According to DFT (PBEsol), SrCdO2 (space group P4/mmm) has a volume of the unit cell (4 atoms) of 62.34 Å³. At the MACE-MPA-0 (machine-learned potential) level, the Ta-Mo-Pd compound Ta2MoPd9 (space group P4/mmm, No. 123) shows a volume of the conventional unit cell (Z = 1) of 187.0 Å³ and a volume per atom of 15.59 Å³. At the MACE-MPA-0 (machine-learned potential) level, MgAgAs-type TmAuSn shows a conventional cell volume of 296.9 Å³, a number of formula units Z of 4 and a volume per atom of 24.74 Å³. According to r2SCAN+D3(BJ), TiVTe4 (titanium vanadium telluride) (space group P2/m, No. 10) has a conventional cell volume of 157.6 Å³ and a number of formula units Z of 1. According to SG4, the Pd-In compound Pd5In7 (space group I4mm, No. 107) has a volume of the conventional unit cell (Z = 2) of 480.6 Å³. At the DFT (PBEsol) level, K2NiF4-type Sr2ZrO4 shows a volume of the conventional unit cell (14 atoms) of 214.0 Å³. At the DFT (PBE) level, Sn2LaTaO6 (space group C2/m) shows a cell volume of 319.8 Å³ and a number of atoms in the cell of 20. At the MACE-MPA-0 (machine-learned potential) level, GaAlAs2 (space group P-3m1) shows a conventional cell volume of 76.58 Å³ and a number of formula units Z of 1. At the r2SCAN+U level, Cu2NiTeO6 (space group I212121) shows a unit cell volume of 871.2 Å³ and a number of atoms in the cell of 80. According to DFT (PBE), the Zn-Pb compound ZnPb (space group Pmma, No. 51) has a conventional cell volume (4 atoms) of 101.2 Å³. At the DFT (LDA) level, WPCl (space group P-6m2, No. 187) shows a cell volume V of 98.96 Å³, a number of formula units Z of 2 and a volume per atom of 16.49 Å³. According to DFT (r2SCAN), La4O4Se3 (space group Amm2, No. 38) has a unit cell volume (22 atoms) of 466.2 Å³ and a volume per atom of 21.19 Å³. According to DFT (PBEsol), the Cd-Y-Fe compound Cd3Y4Fe2 (space group P2/m, No. 10) has a unit cell volume (Z = 1) of 198.8 Å³. At the optB88-vdW level, Cd3SSe2 (space group Cc) shows a unit-cell volume of 681.0 Å³, a number of formula units Z of 4 and a volume per atom of 28.38 Å³. At the DFT (r2SCAN) level, Ge-IV shows a volume of the conventional unit cell (16 atoms) of 338.8 Å³ and a volume per atom of 21.18 Å³. According to PET-OMAD-S (machine-learned potential), rock-salt LiF has a volume of the conventional unit cell of 64.12 Å³, a number of atoms in the cell of 8 and a volume per atom of 8.015 Å³.